Computed values

| Compound | Symmetry | Case | Functional | Lowest direct QP gap from one-shot GW starting from HSE06 [eV] | Eg^dir − Eg (HSE06+G0W0) [eV] |
|---|---|---|---|---|---|
| In2SnTe | I-42d | start: HSE06 | G₀W₀@HSE06 | 0.35 | 0.00 |
| Ga5As3Te3 | Pmm2 | start: HSE06 | G₀W₀@HSE06 | 0.66 | 0.00 |